First-principles data

r2SCAN gives hexagonal La2O2S (+2.4% biaxial strain in the (0001) plane, other dimensions held) a hole effective mass (harmonic mean over directions) of 1.759 m₀, an energy difference ΔE with respect to the unstrained lattice of 15.67 meV/atom and a direction-averaged in-plane stress σip (positive for tension) of 5.128 GPa.